DFT results

We ran optPBE-vdW on Co3Zn2 in No. 123 and found that its cell volume V (10 atoms) is 120.1 Å³ and its volume per atom is 12.01 Å³.